Computed values

With r²SCAN+rVV10, we obtain for the 1L-MoTe₂/Ti₂CCl₂ interface a rigid work of separation of 0.272 J/m^2, an interfacial spacing of 3.62 angstrom, a contact work function of 4.48 eV and a vacuum-level shift ΔE_vac upon sheet adsorption of 0.0752 eV. Calculations on PtSi₃ in P3̄m1 with r²SCAN yield a mass density of 6.57 g/cm^3, a ΔE vs. competing phases of 20 meV per atom, an atomization energy per atom of 5.25 eV per atom and a D(E_F) of 0.16 per eV per atom. Calculations on Ag₃InSb in Pmmn with PET-OMAD-S (machine-learned potential) yield a Hill shear modulus of 22.39 GPa, a Young's modulus (Voigt–Reuss–Hill average) of 61.24 GPa, a maximum zone-centre vibrational frequency of the computational cell of 166.7 cm⁻¹, a Poisson's ratio (Hill) of 0.367, a polycrystalline longitudinal sound velocity of 3.399 km/s and a transverse sound velocity v_t of the polycrystalline aggregate of 1.557 km/s. With r²SCAN, we obtain for SnPtPd₄ in Cmmm a width of the hyperbolic region of 0.00 eV and an average interband ε₂ between 800 and 2500 nm of 46. Calculations on MnNiTb₂O₆ in P2₁/c with r²SCAN+U yield an elastic shear modulus of 92 GPa and a Young modulus of 239 GPa. Calculations on AuCH5SBr3 in P1 with r²SCAN+rVV10 yield a number of 3p electrons per sulfur atom in filled states of 3.8, a number of 4p electrons per bromine atom in filled states of 5.4 and a centre of gravity of the occupied Br 4p states with respect to the Fermi energy of -2.50 eV. Calculations on V₄YbO₈ in P2₁/c with r²SCAN+U yield a magnitude of the spin contribution to the ytterbium magnetic moment in the presence of SOC of 0.61 μB and a net spin magnetic moment including spin–orbit interaction of 6.10 μB per formula unit. Calculations on Sr5CaSe6 in P-62m with HSE06 yield a heat of formation of -2.13 eV per atom. With r²SCAN+rVV10, we obtain for orthorhombic perovskite BaTiO₃(100) with a Si₃Ge(110) [diamond structure (100)] overlayer, coincidence cell 2 an interface separation energy of 1.76 J/m^2, a closest atomic contact across the interface of 1.65 angstrom and an interface dipole potential step ΔV of 0.383 eV. Calculations on Ta3Au4 in I4/mmm with r²SCAN yield a PDOS(E_F) of tantalum 5d orbitals per eV per atom of Ta of 1.30 and a PDOS(E_F) of gold 5d orbitals per eV per atom of Au of 0.14. With r²SCAN, we obtain for ScCoSb in P63mc a Néel temperature of 60 K and a mean-field ordering temperature of 94 K. Calculations on LiAuSb in F-43m with r²SCAN yield an elastic stiffness constant C11 of 70.2 GPa, an elastic stiffness constant C12 of 58.0 GPa and an elastic stiffness constant C44 of 6.9 GPa.